Calculated properties

| Crystal | Space group | Method | Mass that the first step takes up as S [%] |
|---|---|---|---|
| Ni<sub>5</sub>P<sub>4</sub> | P3m1, no. 156 | DFT (r2SCAN) | 41.0 |